Q: What does HSE12s give for the (010) surface of In2Al2AsSb3 [No. 1] (4.4 Å thick layer) (remark: doubtful: it includes the strain energy of another functional's geometry)?
A: The surface energy σ is 0.4 J/m^2.